First-principles data

Within r2SCAN, Sn2GeC5 (Amm2) is found to have a cell volume V (16 atoms) of 196.5 Å³.
SrCaNi2Ag2Si4 (C222) was studied in AM05, where its unit cell volume equals 344.0 Å³, its number of atoms in the cell equals 20 and its volume per atom equals 17.20 Å³.
BaAc4NiS4 (Cmcm) was studied in PBEsol, where its volume of the conventional unit cell (Z = 4) equals 1110 Å³.
Within optPBE-vdW, MnRh2Ga (Fm-3m) is found to have a cell volume V (Z = 4) of 223.3 Å³.